DFT results

Q: What does HSE06 give for LuTa₃O₉ in P2₁/m?
A: The total magnetic moment is 0.00 μB per formula unit.

Q: What does r2SCAN give for Fe4Ge3Si in R3?
A: The total magnetic moment is 0.00 μB per formula unit.

Q: What does r²SCAN+rVV10 give for Li₂Sb in Cmcm?
A: The total magnetic moment is 0.00 μB per formula unit.

Task: estimate the rVV10 result for Rh2Si in Pnma.
Answer: total magnetic moment 0.00 μB per formula unit

Q: What does PBEsol give for Nb2Co in P-3m1 (remark: another spin order may be lower)?
A: The total magnetic moment is 1.01 μB per formula unit.

Task: estimate the r2SCAN result for Sc₂Pt₂SnTe in I4̄2d.
Answer: total magnetic moment 0.00 μB per formula unit

Q: What does r2SCAN give for Fe3AlSi2 in P4/mmm?
A: The total magnetic moment is 0.00 μB per formula unit.

Q: What does r²SCAN+rVV10 give for Ba₃SrAg₈Si₄S₁₆ in P4̄2m?
A: The total magnetic moment is 0.00 μB per formula unit.

Task: estimate the r2SCAN result for RhPd2 in P-3m1.
Answer: total magnetic moment 2.0 μB per formula unit

Q: What does PBE give for Co2TiWO8 in Amm2 (remark: not the ground state)?
A: The total magnetic moment is 7.92 μB per formula unit.

Task: estimate the r²SCAN+U+rVV10 result for RbLi₂MoBr₈ in P1̄.
Answer: total magnetic moment 1.00 μB per formula unit

Task: estimate the r2SCAN result for Ti3ZnN in Cmcm.
Answer: total magnetic moment 0.00 μB per formula unit